Calculated properties

formula & symmetry & system & method & remark & result \\
\hline
KTlBr2 & R-3m & - & GGA-PBEsol & - & hole effective mass m_h* harmonically averaged over directions 1.023 m0; isotropic shear modulus μ (Hill approximation) 7.66 GPa; modulus of elasticity (Hill average) 20.12 GPa; elastic constant C11 27.52 GPa; elastic constant C12 10.47 GPa \\
Cs3LaY2S6 & No. 12 & - & r²SCAN+rVV10 & - & Cs-projected mean phonon frequency 64 cm⁻¹; La-projected mean phonon frequency 114 cm⁻¹; Y-projected mean phonon frequency 144 cm⁻¹; S-projected mean phonon frequency 208 cm⁻¹ \\
AgHg2BS4 & No. 31 & - & r2SCAN meta-GGA & signs depend on the cell's orientation & electronic part of the linear electro-optic coefficient r23 -1.50 pm/V; electronic part of the linear electro-optic coefficient r51 -1.23 pm/V; electronic part of the linear electro-optic coefficient r33 3.41 pm/V; electronic part of the linear electro-optic coefficient r42 -1.36 pm/V; electronic part of the linear electro-optic coefficient r13 -1.37 pm/V \\
La4Bi2O9 & P1 & - & r2SCAN meta-GGA & - & maximum longitudinal piezoelectric modulus e 1.47 C/m2; longitudinal piezoelectric d constant maximised over direction 36.3 pC/N; largest shear component of the piezoelectric strain tensor 63.6 pC/N; magnitude of the piezoelectric charge constant under hydrostatic pressure 16.6 pC/N; longitudinal piezoelectric g constant maximised over direction 182 mV m/N; highest thickness coupling coefficient k_t² 15.5 % \\
Be4MgSe4Te & No. 44 & - & HSE06 hybrid DFT & - & lowest optical phonon frequency at Γ (imaginary shown as negative) 54.39 cm⁻¹ \\
BaGd2Te4 & No. 62 & 155Gd Mössbauer parameters & r²SCAN+rVV10 & - & site-averaged isomer shift δ_IS (rel. to SmPd3 source) 0.52 mm/s \\
Tl3MnIn3Cl8 & No. 166 & - & r²SCAN+U+rVV10 shifted to the HSE06 gap & - & long-wavelength refractive index 2.05; electronic dielectric constant 4.19; n at 589 nm 2.17; optical anisotropy Δn in the long-wavelength limit 0.001; birefringence Δn at 589 nm 0.001; direct absorption onset at α = 1 μm⁻¹ 2.74 eV \\
Mn3Co20B6 & No. 225 & V_Mn^0, lattice site 4a (0 0 0), μ_Mn at the Mn-rich limit & r2SCAN meta-GGA & - & unrelaxed defect formation energy 1.97 eV; ΔM_net -1.4 Bohr magnetons \\
Mo6CuAl & No. 200 & - & PET-MAD-S 1.6 (machine-learned potential) & without LO-TO splitting & highest optical phonon frequency at Γ 346 cm⁻¹ \\
γ'-MoC & P63/mmc & at 8 GPa & r2SCAN meta-GGA & - & lowest optical phonon frequency at Γ (imaginary shown as negative) 152.0 cm⁻¹ \\
LiHoO2 & No. 14 & - & r2SCAN meta-GGA & - & square root of the a-axis mean-square displacement of Li at 298 K 0.149 Å; root-mean-square displacement of lithium atoms along b at 298 K 0.102 Å; 298 K rms displacement ⟨u_c²⟩^(1/2) of lithium atoms 0.171 Å; square root of the a-axis mean-square displacement of Ho at 298 K 0.066 Å; root-mean-square displacement of holmium atoms along b at 298 K 0.065 Å; 298 K rms displacement ⟨u_c²⟩^(1/2) of holmium atoms 0.066 Å \\
CuP4Se4I & No. 64 & light: 405, lifetime: 1, gap: HSE06, bands: semilocal, electron mobility: 5, hole mobility: 5 & a photovoltaic cell's simulation (drift-diffusion from r²SCAN+rVV10 and HSE06, with an input set by hand) & with an input set by hand & laser power converter efficiency at a wavelength of 405 nm 50.9 %; open-circuit voltage (V_OC) at a laser wavelength of 405 nm 1.87 V; I_sc per watt of incident laser power at 405 nm 323 mA/W; PV cell fill factor under monochromatic laser light at 405 nm 84 % \\